DFT results

At the r2SCAN meta-GGA level, D022 NbAl₃ shows a conventional cell volume of 126.1 Å³, a number of atoms in the cell of 8 and a volume per atom of 15.76 Å³.